K3P (0001) [No. 194], 5.1 Å thin film by revPBE+D3(BJ) -> calculated minimum direct energy gap 0.419 eV
WSiC2 [P-4m2] by DFT-LDA -> average DOS within approximately ±0.2 eV of the Fermi level 0.476 states/eV per atom